First-principles data

At the r2SCAN+U and HSE06 level, LiLa4CoO8 [Cmmm] shows an electronic contribution to the dielectric constant of 4.65, an ionic dielectric constant of 31.1, a refractive index of 2.16, an optical anisotropy Δn of 0.026, a below-gap reflectance of 0.134 and an electronic polarizability of 23.9 Å³ per formula unit.

According to r2SCAN+rVV10, K4Ac3PuS8 [R-3m] has a ΔEf of -2.1 eV per atom.

At the r2SCAN+U level, monoclinic MnGaO2(BO3) [P2_1/c] shows a net magnetization of 0.4 μ_B/atom.

At the r²SCAN level, cubic KCaRhH6 [F-43m] shows a B/G of 1.79, a longitudinal speed of sound of 4.81 km s⁻¹, a transverse sound velocity of 2.72 km s⁻¹, an average sound velocity of 3.02 km s⁻¹, a θ_Debye of 396 K and a lower limit of lattice thermal conductivity of 1.1 W m-1 K-1.

According to r²SCAN, rhombohedral CdMn2SnO6 [R3] has a computed band gap of 0.5 eV.

At the r²SCAN level, orthorhombic NbCu3 [Pmmn] shows an ε″ (interband, 3 eV) of 14 and an ε″ (interband, 5 eV) of 11.

According to r2SCAN+rVV10, trigonal SrMg5Bi4 [P-3m1] has a max. phonon frequency of 275 cm⁻¹, a highest LO phonon frequency at Γ of 243 cm⁻¹, a mean phonon frequency of 133 cm⁻¹, an equivalent Debye temperature for the first phonon frequency moment of 256 K, a widest phononic band gap of 0 cm⁻¹ and a zero-point vibrational energy (ZPVE) of 24.8 meV per atom.

According to r²SCAN, La12Al5Sn [Immm] has a saturation magnetization of 0.016 T and a spin polarization at EF of 18 %.

At the GGA-PBEsol level, trigonal CaCd2P2 [P-3m1] ((0001)-plane biaxial strain: -1%) (remark: doubtful) shows a direction-averaged optical dielectric constant of 11.99 and a directionally averaged long-wavelength refractive index of 3.463.

According to r2SCAN with HSE06 band edges, a vacancy on the Mg sublattice in cubic ordered Mg0.75Hg0.25S [P-43m] (remark: further charges may be stable) has a ZPL energy for electron capture by the -1 charge state of 1.18 eV, a relaxation energy for electron capture in charge state -1 of 0.70 eV, a mean phonon energy ħω for electron capture at q = -1 of 27 meV, a lower bound on the HR factor for electron capture at charge -1 of 25.5, a classical NMP barrier (e⁻ capture, initial charge state -1) of 0.09 eV and an emission maximum assuming radiative electron capture by a center of charge -1 of 0.49 eV.

At the MACE-MPA-0 (machine-learned potential) level, orthorhombic Ca2ScC3 [Immm] (remark: without LO-TO splitting) shows a highest-frequency Γ mode without LO–TO splitting of 1102 cm⁻¹.

According to r²SCAN, a (110)-oriented slab of Ca4ZrPd5 (slab thickness ca. 10 Å, Miller indices {110} in the underlying cubic lattice, Cd substitution at the outermost Ca positions) has a WF of 4.2 eV.

At the r²SCAN level, NiPdPtCu [P4mm] shows a saturation magnetization of 0.34 T and a spin polarization at EF of -59 %.

According to r2SCAN+rVV10, PbSe6Br2 [C2/m] has a volume per atom of 31 Å³/atom.

According to r²SCAN, monoclinic Nb6P2N [C2/m] has a plasma frequency ωp of 4.06 eV, a Fermi velocity vF (rms) of 4.55 ×10⁵ m/s, a λ × ρ0 of 14.4 ×10⁻¹⁶ Ω m², a smallest intraband plasma frequency of 3.81 eV, a maximum plasma energy ħω_p of 4.34 eV and an electrical resistivity times electron mean free path (ρ·λ) for transport along the best axis of 12.7 ×10⁻¹⁶ Ω m².

At the r2SCAN+U level, monoclinic CaFeF4 [C2/c] shows a net magnetization of 0.7 μ_B/atom.

At the r²SCAN level, orthorhombic KClO3(010) [Pnma] (top layer O, then KClO, from the bulk band edges) shows a surface electron affinity (EA) of 1.2 eV.

At the r2SCAN+rVV10 level, C20H18Br2O4 [P-1] shows an E above hull of 208 meV per atom, a cohesion energy of 4.97 eV per atom and a calculated density of 1.77 g cm⁻³.

At the r2SCAN+rVV10 level, monoclinic Co2MnSe6 [C2/m] shows an area-normalized exfoliation energy of 23.9 meV Å⁻², an exfoliation energy per atom of 80 meV per atom, an interlayer binding energy for an energetically more favourable stacking of 25.2 meV Å⁻², a monolayer density of states at the Fermi level of 0.31 per eV per atom and a monolayer work function of 5.64 eV.

According to r²SCAN, the (001) surface of La5Sb4S [I4/m] has a WF of 3.3 eV.

According to r²SCAN, rhombohedral Co4PtGa5 [R-3m] has a maximum local magnetic moment of 2.20 Bohr magnetons, a saturation magnetization of 0.14 T, an absolute spin polarisation at the Fermi level of 20 % and an E(lowest non-FM order) − E(FM) of -9 meV per magnetic atom.

According to r2SCAN+rVV10 with HSE06 band edges, the Cu3Au-type VIr3 (111)/SnSe (100) [Pnma] interface (remark: this method failed a lab check: a barrier's change between two metals on one substrate) has an Ec − EF at the interface of 0.18 eV and an EF − Ev at the interface of 0.80 eV.

According to r2SCAN+rVV10, R3c BiAlO3(11-20) on F-43m AlP(110) has a shortest interatomic distance across the interface of 1.74 Å.

At the r²SCAN level, tetragonal LaAg4 [I4/mmm] shows a volume per atom of 22 Å³/atom.

At the r²SCAN level, Sr13Si14O [C2/m] shows a Sr 4d partial density of states at the Fermi level per eV per Sr atom of 0.39, a Si 3p partial density of states at the Fermi level per eV per Si atom of 0.24 and an O 2p partial density of states at the Fermi level per eV per O atom of 0.018.

According to r2SCAN with HSE06 band edges, Ti incorporated on the Ta sublattice in orthorhombic SrBi2Ta2O9 [Cmc2_1] (remark: further charges may be stable) has an E(+1/−1) - E_VBM of 0.92 eV and an E_CBM - E(+1/−1) of 2.84 eV.

According to r²SCAN, hexagonal Mg3BeAl8O16 [P6_3mc] has a shortest Be–O bond length of 1.60 Å, a shortest Al–O bond length of 1.79 Å and a shortest Mg–O bond length of 1.92 Å.

According to rev-vdW-DF2, LiGeBiSe3 [P3m1] has an elastic stiffness constant C13 of 23.79 GPa, an elastic stiffness constant C33 of 58.19 GPa, an elastic stiffness constant C44 of 20.20 GPa, a Poisson's ratio (Hill) of 0.261, a longitudinal wave velocity of the polycrystalline aggregate of 3.466 km s⁻¹ and a vt (polycrystal) of 1.970 km s⁻¹.

At the GGA-PBEsol level, ZrRhPdAu [Pmmm] shows a vt (polycrystal) of 2.732 km s⁻¹ and a θD from the mean sound velocity of 360.9 K.

According to r2SCAN+rVV10 and r2SCAN, Ga2AlAsSe3 [Cm] has a largest thickness-shear coupling k² of 0.7 %, a largest thin-film piezoelectric coefficient e31,f of 0.12 C m⁻² and a highest piezoelectric harvester figure of merit of 0.15 GPa.

At the r²SCAN level, the 119Sn Mössbauer spectrum of monoclinic Ba4AgSn [C2/c] shows a δ(Sn) relative to CaSnO3 or SnO2 of 1.97 mm/s.

At the r2SCAN+rVV10 level, orthorhombic GdSeAt [Pmmn] shows an area-normalized exfoliation energy of 13.1 meV Å⁻², an exfoliation energy per atom of 54 meV per atom and an ionization potential of the 2D sheet of 6.34 eV.